DFT results

At the r2SCAN+rVV10 level, AuGaI3Br (No. 1) shows a valence band DOS mass of 3.4 m0, a VB effective density of states at 300 K of 1.6e+20 per cm³ and an energy spacing of the two uppermost valence bands of 0.43 eV.

According to r²SCAN, V2Pt9Al (No. 123) has a compression modulus of 253 GPa.

According to r²SCAN, Mo2IrB2 (No. 58) has a bare plasma frequency ωpl of 3.41 eV, an RMS Fermi velocity of 3.25 ×10⁵ m/s, a product of electrical resistivity ρ and carrier mean free path λ of 15.1 ×10⁻¹⁶ Ω m², a lowest plasma frequency ωp of 2.80 eV, a maximum plasma frequency of 4.10 eV and a ρ0λ along the best axis of 11.5 ×10⁻¹⁶ Ω m².

According to r²SCAN, Ti2NbIr (No. 131) has an abs(CQ) for Nb of 117 MHz and a highest nuclear quadrupole resonance frequency of niobium of 19.5 MHz.

At the r²SCAN level, Mg5PdAu6 (No. 71) shows an unscreened free-carrier plasma energy ħω_p of 6.92 eV, a lowest bare plasma energy over all polarisations of 6.52 eV, a plasmonic figure of merit −ε′/ε″ at 633 nm of 1.1, a solar-weighted absorptance of an optically thick sample of 20 %, a fraction of daylight transmitted by a 10-nm-thick film of 26 % and a hyperbolic window width of 0.00 eV.

At the r2SCAN+rVV10 with HSE06 band edges level, F substituting for Se in ordered AgGaTe0.5Se1.5 (No. 5) (growth environment most conducive to this defect, lattice site 4c (0.25, 0.23, 0.29)) shows a formation energy with the Fermi level at midgap of 1.50 eV.

At the r²SCAN level, Pd6AlGe (No. 123) shows a real part of the dielectric function at 633 nm of 3.0 and an imaginary permittivity ε″ at 633 nm of 36.

According to r²SCAN, Ti4PdAg (No. 123) has an unscreened free-carrier plasma energy ħω_p of 3.36 eV, a lowest bare plasma energy over all polarisations of 3.27 eV, a lowest plasmon energy of 11.59 eV, a plasmonic figure of merit −ε′/ε″ at 633 nm of 0.03, a solar-weighted absorptance of an optically thick sample of 40 % and a fraction of daylight transmitted by a 10-nm-thick film of 16 %.

At the HSE06 level, K2Cu2HfTe4 (No. 12) shows a calculated band gap of 0.00 eV.

At the HSE06 level, K4La3NpS8 (No. 166) shows a calculated band gap of 2.04 eV.

According to r2SCAN+rVV10, cubic GeTe(100) on an antifluorite K2Te(111) substrate has an interface separation energy of 0.28 J/m^2, a shortest distance across the interface of 3.45 Å and an interface dipole Δ of 1.07 eV.

At the r2SCAN+rVV10 shifted to the HSE06 gap level, Ca6SbAs3 (Cmc21) shows a long-wavelength index of refraction of 2.82, an ε∞ of 7.94, an index of refraction at 589 nm of 3.28, an optical anisotropy Δn in the long-wavelength limit of 0.097, a birefringence (λ = 589 nm) of 0.297 and a lowest photon energy with direct absorption coefficient α_dir ≥ 1 μm⁻¹ of 1.43 eV.

According to r²SCAN, Fe2Pt (No. 12) (remark: metallic, and in good metals electrons carry most of the heat) has a B/G of 5.94, a longitudinal elastic wave velocity (vl) of 4.36 km/s, a shear wave velocity of 1.62 km/s, a vm of 1.83 km/s, a Debye temperature (ΘD) of 230 K and a lower limit of lattice thermal conductivity of 0.75 W/(m·K).

At the r2SCAN+SOC level, hole transport in Ca3SeS2 (No. 164) shows a max. power factor/τ (T = 300 K) of 4.6 ×10¹⁰ W/(m K² s), a max. power factor/τ (T = 600 K) of 13 ×10¹⁰ W/(m K² s) and a max. power factor/τ (T = 900 K) of 25 ×10¹⁰ W/(m K² s).

According to PET-OMat-S (machine-learned potential), Ag substituting for Pd (8-fold site) in Mg3Pd4Al2 (No. 164) (1-in-16 replacement) has a substitution energy E_sub of 1.36 eV.

At the r²SCAN level, Sm2Ni2In (Cmmm) shows an abs(CQ) for In of 199 MHz and a highest nuclear quadrupole resonance frequency of indium of 32.9 MHz.

According to r2SCAN+rVV10, Eu2SeI2 (No. 166) has a net magnetization of 0.90 T.

According to r2SCAN+SOC, ScOI (C2/m) has a VB spin splitting of 0.00 meV, a VB spin-splitting coefficient α of 0.00 eV Å, a conduction-electron spin splitting of 0.00 meV and a linear spin-splitting coefficient of the conduction band of 0.00 eV Å.

At the r²SCAN level, Zr5Ir6Zn (No. 71) shows a Fermi-level DOS projected onto Zr 4d orbitals (per eV per Zr atom) of 0.77, a Fermi-level DOS projected onto Ir 5d orbitals (per eV per Ir atom) of 0.31 and a Fermi-level DOS projected onto Zn 3d orbitals (per eV per Zn atom) of 0.008.

At the r²SCAN level, the (0001) surface plane of NiPtSn (No. 194) (remark: on the NiSn side of (0001), next to Ni) shows a dissociation barrier of adsorbed H2S (r2SCAN) of 0.43 eV and an energy of the H2S dissociation transition state with the r2SCAN functional of -0.01 eV.

At the PBEsol level, Sr4SnS5 (I4/mmm) shows a harmonic average of the effective mass of holes over crystal directions of 0.142 m0, a Voigt–Reuss–Hill shear modulus of 32.53 GPa, a Young's modulus E in the Hill approximation of 81.43 GPa, a C11 of 98.51 GPa and a C12 of 47.56 GPa.

At the RPA+ on r2SCAN's orbitals level, diffusion of interstitial Au in zinc-blende cadmium(II) telluride (1+ charge state) (remark: this method missed its lab check) shows a three-dimensional diffusion barrier of 0.46 eV.

According to r²SCAN, NaEuPS4 (P21/m) has a linear pressure coefficient of Eg of -68.3 meV/GPa, a calculated band gap volume deformation potential of 1.24 eV, a calculated logarithmic volume derivative of the minimum direct bandgap of 1.09 eV, a fractional change in magnetic moment per fractional change in volume of 0.00 and a modulus of hydrostatic compression of 18.1 GPa.

At the r2SCAN+rVV10 level, RbTlHg2Br8 (No. 2) shows an electric field gradient Vzz at Rb of -3.81 ×10²¹ V/m², an EFG asymmetry parameter η at the Rb site of 0.16, an abs(CQ) for Rb of 12.3 MHz, a highest nuclear quadrupole resonance frequency of rubidium of 6.17 MHz, an electric field gradient Vzz at Tl of -32.2 ×10²¹ V/m² and an EFG asymmetry parameter η at the Tl site of 0.02.